- SO3 (P21/c), holes: HSE06 + spin-orbit coupling max. power factor/τ (T = 300 K) 7.3 ×10¹⁰ W/(m K² s), max. power factor/τ (T = 600 K) 12 ×10¹⁰ W/(m K² s), max. power factor/τ (T = 900 K) 12 ×10¹⁰ W/(m K² s)